PBE+D3 predicts that GaP (R-3m) has a volume of the conventional unit cell (hexagonal axes) of 252.4 Å³ and a number of atoms in the cell of 12.
r2SCAN+rVV10 predicts that SiBO3F (P2_1, No. 4) has a cell volume V of 125.3 Å³ and a number of atoms in the cell of 12.
PET-MAD-S 1.6 (machine-learned potential) predicts that Ga3Al3P4As2 (Pmm2) has a unit-cell volume (12 atoms) of 254.1 Å³.
r²SCAN predicts that InAl3As4 (Pmm2) has a unit cell volume of 193.1 Å³ and a number of formula units Z of 1.
SCAN predicts that KLaHf2O6 (Amm2, No. 38) has a volume of the unit cell (Z = 2) of 272.3 Å³.
HSE predicts that Y3ScO6 (Ia-3, No. 206) has a cell volume V (80 atoms) of 1126 Å³.
SevenNet-l3i5 (machine-learned potential) predicts that La2MnFeO6 (R-3) has a volume of the conventional unit cell (hexagonal axes) of 374.8 Å³ and a number of atoms in the cell of 30.
SevenNet-l3i5 (machine-learned potential) gives LuAl (Pm-3m, No. 221) a unit cell volume of 43.56 Å³, a number of formula units Z of 1 and a volume per atom of 21.78 Å³.
rVV10 predicts that Ge2As2Te5 (P3m1) has a cell volume V (Z = 2) of 526.1 Å³ and a volume per atom of 29.23 Å³.
GFN1-xTB (tight binding) predicts that Ga4N3P (P3m1, No. 156) has a cell volume V (Z = 1) of 124.4 Å³.
GGA-PBE gives CaAlTiN3 (P6_3mc, No. 186) a unit cell volume (12 atoms) of 137.6 Å³.
r²SCAN gives willemite-type zinc germanate a volume of the unit cell (hexagonal axes) of 1673 Å³ and a number of formula units Z of 18.
GGA-PBEsol gives ScGe2TaO6 (Pmm2) a volume of the unit cell of 132.4 Å³ and a number of atoms in the cell of 10.
r2SCAN+U predicts that Mo4O4(PO4)5 (Cc) has a conventional cell volume (Z = 4) of 1907 Å³ and a volume per atom of 14.45 Å³.
WC gives SrMgSe4 (I222) a unit cell volume (Z = 2) of 298.1 Å³.
GGA-PBEsol predicts that Ba4SrAu2S7O (Cm, No. 8) has a unit-cell volume (30 atoms) of 762.6 Å³.
PBE+D3 gives chalcopyrite copper gallium telluride (I-42d, No. 122) a unit cell volume of 432.2 Å³ and a number of formula units Z of 4.
GGA-PBE predicts that Zr2NbN3 (Immm, No. 71) has a conventional cell volume of 140.0 Å³, a number of atoms in the cell of 12 and a volume per atom of 11.67 Å³.
PET-MAD-S 1.6 (machine-learned potential) predicts that SnGeSe4 (P-42c, No. 112) has a volume of the unit cell of 351.8 Å³, a number of formula units Z of 2 and a volume per atom of 29.32 Å³.
PET-OMat-S+D3(BJ) (machine-learned potential) gives HfZrPt2S8 (P2/m) a conventional cell volume of 239.4 Å³, a number of formula units Z of 1 and a volume per atom of 19.95 Å³.
DFT-LDA gives TlZnF3 (Pm-3m, No. 221) a volume of the unit cell (5 atoms) of 66.21 Å³.
GGA-PBE predicts that AgCuIn2S4 (I-4) has a cell volume (16 atoms) of 375.3 Å³.
PET-OMat-S+D3(BJ) (machine-learned potential) gives In3GaTeSe3 (P3m1, No. 156) a volume of the conventional unit cell of 236.9 Å³ and a number of atoms in the cell of 8.
r²SCAN predicts that Ra3Bi2O6 (I4/mmm) has a conventional cell volume of 446.4 Å³ and a number of atoms in the cell of 22.